Calculated properties

ThRuP (Pnma) / r²SCAN / magnetic moment per formula unit 0.00 μB
orthorhombic IrMg4Ca (Pmma, No. 51) / r²SCAN / magnetic moment per formula unit 0.00 μB
orthorhombic NiDyGe (Pnma, No. 62) / r²SCAN (remark: 4f moments left out) / magnetic moment per formula unit 0.00 μB
tetragonal V2GdLaO6 (P4/mmm, No. 123) / r²SCAN (remark: not the ground state; doubtful) / magnetic moment per formula unit 10.91 μB
Mo2ZnN (P63/mmc) / PBE / magnetic moment per formula unit 0.00 μB
cubic V4SbTe8 (F-43m, No. 216) / r2SCAN+rVV10 / magnetic moment per formula unit 7.91 μB
Cs3ZnBr5 (I4/mcm) / PBE / magnetic moment per formula unit 0.00 μB
tetragonal AgCo (P4/mmm, No. 123) / WC (remark: another spin order may be lower) / magnetic moment per formula unit 1.75 μB
Bi8Mo7Se14S12 (R3) / r2SCAN+rVV10 / magnetic moment per formula unit 0.00 μB
tetragonal Ga3Co4Ge (P4/mmm, No. 123) / r²SCAN / magnetic moment per formula unit 2.33 μB
triclinic SnIn5Sb3Te (P1, No. 1) / r²SCAN / magnetic moment per formula unit 0.00 μB
monoclinic LiI3 (C2, No. 5) / r2SCAN+D4 / magnetic moment per formula unit 0.00 μB
tetragonal Bi2Pd / r2SCAN+rVV10 / magnetic moment per formula unit 0.00 μB
triclinic Pr2B4O8ICl (P1, No. 1) / r2SCAN+rVV10 (remark: 4f moments left out) / magnetic moment per formula unit 0.00 μB
Eu2MgWO6 (P21/c) / PBE / magnetic moment per formula unit 0.00 μB
chalcopyrite CuBSe2 / r²SCAN / magnetic moment per formula unit 0.00 μB
orthorhombic Co4La2Sb3As (Amm2, No. 38) / HSE06 (remark: doubtful: it relaxed to a cell whose proportions differ from the given one's by over 8%; another spin order may be lower) / magnetic moment per formula unit 7.52 μB
HfV2O7 (C2/c) / r²SCAN / magnetic moment per formula unit 0.00 μB
monoclinic VCaP2Se6 (P2/c, No. 13) / r2SCAN+rVV10 / magnetic moment per formula unit 0.00 μB
rhombohedral BiCo5O8 (R-3m, No. 166) / PBE+U (remark: another spin order may be lower) / magnetic moment per formula unit 2.00 μB
tetragonal Ni9V2Si (P4/mmm, No. 123) / r²SCAN / magnetic moment per formula unit 0.00 μB
K2LiCrBr6 (P-3m1) / r2SCAN+U+rVV10 / magnetic moment per formula unit 0.00 μB
cubic RhRuMnNb (F-43m, No. 216) / r²SCAN / magnetic moment per formula unit 4.91 μB
Rb3CuO3 (P-62m) / r²SCAN / magnetic moment per formula unit 0.00 μB